Computed values

When orthorhombic BaCaCdSb₂ (Cmc2₁) is calculated with PBE, the unit cell volume is 675.0 Å³ and the number of formula units Z is 4.

We ran HSE06 on CdHg3S4 (Amm2) and found that its unit cell volume (16 atoms) is 415.6 Å³.